Q: What does HSE give for LiBe(SO4)F (space group C2)?
A: The unit-cell volume is 367.7 Å³ and the number of atoms in the cell is 32.

Q: What does BEEF-vdW give for Hf1 Pd1 (space group Cmcm, no. 63)?
A: The volume of the unit cell (Z = 4) is 151.1 Å³.

Q: What does PET-MAD-S 1.6 (machine-learned potential) give for Cr1 Fe2 Hf1 (space group P4/mmm, no. 123)?
A: The unit cell volume is 51.91 Å³, the number of atoms in the cell is 4 and the volume per atom is 12.98 Å³.

Task: estimate the PBEsol+D3(BJ) result for MgCdS2 (space group P-4m2).
Answer: conventional cell volume 93.48 Å³ and number of formula units Z 1

Q: What does PET-OMat-S (machine-learned potential) give for As4 Ca3 Ga2 (space group C2/c, no. 15)?
A: The unit-cell volume (36 atoms) is 895.9 Å³ and the volume per atom is 24.89 Å³.

Task: estimate the OFR2 result for Au2 S1 Te1 (space group Cmc2_1, no. 36) (remark: doubtful: it relaxed to a cell whose proportions differ from the given one's by over 8%).
Answer: unit cell volume 390.4 Å³ and number of formula units Z 4

Task: estimate the GGA-PBE result for orthorhombic GeSe.
Answer: unit-cell volume 196.9 Å³ and number of atoms in the cell 8

Q: What does SCAN give for Hg2 O4 S1 (space group P2/c, no. 13)?
A: The unit cell volume is 233.4 Å³ and the number of formula units Z is 2.

Q: What does r2SCAN+U give for Br3 Tl1 V1 (space group P6_3/mmc, no. 194)?
A: The unit cell volume (10 atoms) is 295.3 Å³.

Task: estimate the r2SCAN+U result for Eu2YbWO6 (space group C2/m).
Answer: unit cell volume 273.8 Å³, number of formula units Z 2 and volume per atom 13.69 Å³

Task: estimate the HSEsol result for Al1 Cd1 Sb1 Te1 (space group R3m, no. 160).
Answer: volume of the conventional unit cell (hexagonal axes) 747.6 Å³ and number of atoms in the cell 24

Q: What does PET-OMat-S (machine-learned potential) give for Nb2 O8 W1 (space group Cmmm, no. 65)?
A: The cell volume (22 atoms) is 273.0 Å³.

Q: What does r2SCAN+rVV10 give for B3 Pb1 Sc2 (space group P-3m1, no. 164)?
A: The cell volume V is 167.2 Å³, the number of atoms in the cell is 12 and the volume per atom is 13.93 Å³.

Task: estimate the PBEsol+D3 result for Al1 B1 Na2 O4 (space group I-4, no. 82).
Answer: conventional cell volume 163.8 Å³ and number of atoms in the cell 16

Q: What does r2SCAN+rVV10 give for Hg1 Rb1 Te3 Tm1 (space group Cmcm, no. 63)?
A: The cell volume V is 822.0 Å³ and the number of formula units Z is 4.

Task: estimate the GGA-PBEsol result for Ge3 Si2 (space group Imma, no. 74).
Answer: volume of the conventional unit cell 431.1 Å³, number of formula units Z 4 and volume per atom 21.55 Å³